Computed values

Zr2AlN MAX phase / r2SCAN / wavelength at the reflectance minimum 620 nm / reflectance at the dip minimum 47 %
β-Al1.5Ga0.5O3/β-Al1.25Ga0.75O3 on β-Al0.75Ga1.25O3(−201) / a dielectric-dependent hybrid+SOC / conduction band offset (β-Al1.25Ga0.75O3 relative to β-Al1.5Ga0.5O3) -0.176 eV / calculated E_g(β-Al1.5Ga0.5O3) 6.859 eV / calculated E_g(β-Al1.25Ga0.75O3) 6.578 eV
SrLa3Ni2O8 (Amm2, #38) / r2SCAN+U / C44 81.7 GPa / C55 78.6 GPa / C66 105 GPa
CaSnO3 (R-3c, #167) / r2SCAN / zz component of the O electric-field-gradient tensor in its principal axis system 8.55 ×10²¹ V/m² / EFG asymmetry parameter η at the O site 0.03 / O NQCC (absolute value) 5.29 MHz / highest-frequency O NQR line 1.59 MHz
Rb2PbZn2Se4 (C2/m, #12) / HSE06 / calculated bandgap 2.05 eV
K3At2Cl (P-3m1, #164) / r2SCAN+SOC / VB spin splitting 0.00 meV / valence-band spin-splitting coefficient α 0.00 eV Å / spin splitting Δ_CB 0.00 meV / conduction band spin splitting parameter α_c 0.00 eV Å
Zr2RhB6 (Pbam, #55) / r2SCAN / ħω_p (intraband, unscreened) 2.45 eV / smallest principal value of unscreened ħω_p 2.13 eV / lowest-energy plasmon 20.70 eV / α_s (opaque sample) 45 % / visible light transmittance of a 10 nm film 27 % / hyperbolic bandwidth 0.00 eV
GeSn2SiO8 (Cmm2) / r2SCAN / V/N 10.3 Å^3/atom
TaRuSb (F-43m) / r2SCAN / Ta RMS displacement per axis at 0 K 0.027 Å / Ru RMS displacement per axis at 0 K 0.031 Å / Sb RMS displacement per axis at 0 K 0.031 Å
CdMnO3(121) (Pnma, #62) / r2SCAN+U / surface energy per unit area 1.14 J m-2
KBaCrS4 (P21/m) / HSE06 / calculated bandgap 0.92 eV
Sc4Ta2Ga3C3 (C2/c, #15) / r2SCAN / plasma frequency 2.70 eV / √⟨v_F²⟩ 3.53 ×10⁵ m/s / resistivity–mean free path product (ρλ) 24.5 ×10⁻¹⁶ Ω m² / lowest plasma frequency ω_p 1.53 eV / maximum Drude plasma frequency 3.19 eV / electrical resistivity times electron mean free path (ρ·λ) for transport along the best axis 17.8 ×10⁻¹⁶ Ω m²
Sm-type Y / r2SCAN / reflectance at 450 nm 54 % / reflectance at 550 nm 55 % / reflectance at 633 nm 54 % / reflectance at 650 nm 55 %
NiSeS (P3m1) / r2SCAN+rVV10 / mean atoms-in-molecules (AIM) charge on Ni 0.59 e / mean atoms-in-molecules (AIM) charge on Se -0.14 e / mean atoms-in-molecules (AIM) charge on S -0.46 e
K3Na2OsO6 (C2/m, #12) / r2SCAN / formation energy relative to the convex hull 8 meV/atom / E_coh per atom 4.06 eV/atom / calculated density 4.36 g/cc / spin-orbit-corrected formation energy per atom -1.570 eV/atom
P4/mbm Hf3Si2(100) on R-3m CaCN2(01-12) / r2SCAN+rVV10 (remark: this method failed a lab check: work of separation) / work per unit area to separate the interface into two free surfaces 1.20 J m-2